DFT results

orthorhombic Ba<sub>2</sub>MgSb<sub>2</sub> (Cmc2<sub>1</sub>) was studied in r2SCAN+rVV10 and r2SCAN, where its largest longitudinal e equals 0.45 C/m², its largest longitudinal d equals 20.1 pC/N, its largest shear d equals 30.5 pC/N, its size of hydrostatic d equals 3.7 pC/N, its largest longitudinal g equals 139 mV m/N and its largest thickness coupling k2 equals 3.6 %.